r²SCAN predicts that Fe6Ga2C (space group P4/mmm, tetragonal) has a NN Fe–C separation of 1.93 Å, a shortest Fe–Fe bond length of 2.49 Å and a NN Fe–Ga separation of 2.59 Å.
r²SCAN gives EuCuSeF (space group P4/nmm) a NN Eu–F separation of 2.48 Å and a NN Cu–Se separation of 2.51 Å.